{"formula": "LaMn2Al2C", "sg": "P4/mmm", "xc": "hybrid DFT (HSE06)", "calculated E_g [eV]": 0.00}
{"formula": "Sr4BiO7", "sg": "P21", "xc": "r2SCAN and HSE06", "remark": "signs depend on the cell's orientation", "piezoelectric strain coefficient d34 [pC/N]": -0.6, "piezoelectric strain coefficient d36 [pC/N]": -1.9}
{"formula": "Li8Nb2O9", "sg": "P-1", "case": "F atom occupying an O lattice site, atomic position 2i: 0.02, 0.36, 0.86", "xc": "r2SCAN with HSE06 band edges", "remark": "further charges may be stable", "number of unpaired electrons (q = +1)": 0.00, "number of unpaired electrons (q = 0)": 1}
{"formula": "Zr2Al3", "sg": "P4/m", "xc": "DFT (PBEsol)", "atomic volume [A^3/atom]": 18.2}
{"formula": "AsPO5", "sg": "P212121", "xc": "hybrid DFT (HSE06)", "formation energy from the elements [eV per atom]": -1.66}
{"formula": "V2O5", "sg": "Cc", "case": "interstitial O", "xc": "hybrid DFT (HSE06)", "(3+/2+) triple donor level above the valence band [eV]": 0.75, "(3+/2+) triple donor level below the conduction band [eV]": 2.23, "(2+/0) transition level above the valence band [eV]": 2.00, "(2+/0) transition level below the conduction band [eV]": 0.98, "(0/2−) transition level above the valence band [eV]": 2.27, "(0/2−) transition level below the conduction band [eV]": 0.71}
{"formula": "kesterite Cu2ZnGeTe4", "case": "Li atom occupying a Zn lattice site, growth conditions most conducive to defect formation", "xc": "r2SCAN+rVV10 with HSE06 band edges", "midgap formation energy [eV]": 0.22}
{"formula": "GdFeNi4 (100) surface", "sg": "Pmma", "xc": "DFT (r2SCAN)", "surface formation energy [J m-2]": 1.93}
{"formula": "Y6AsP3S2", "sg": "C2/m", "xc": "DFT (r2SCAN)", "unscreened intraband plasma energy [eV]": 4.35, "lowest principal unscreened plasma frequency [eV]": 4.24, "lowest plasmon frequency [eV]": 1.43, "width Δ(ħω) of the transparency band above the plasmon [eV]": 0.20, "solar absorptance of an opaque sample [%]": 59, "visible light transmittance of a 10 nm film [%]": 63}
{"formula": "ScC (010) surface", "sg": "Pnma", "xc": "DFT (r2SCAN)", "surface formation energy [J m-2]": 2.15}
{"formula": "SrZn2O3", "sg": "Cmc21", "xc": "r2SCAN, at 300 K with vibrations", "phonon-corrected volume V at 300 K from the r2SCAN meta-GGA [A^3/atom]": 14.28}
{"formula": "Ir3PtGa4", "sg": "P4/mmm", "xc": "DFT (r2SCAN)", "avg. Bader charge (Ir) [e]": -0.89, "avg. Bader charge (Pt) [e]": -0.76, "avg. Bader charge (Ga) [e]": 0.86}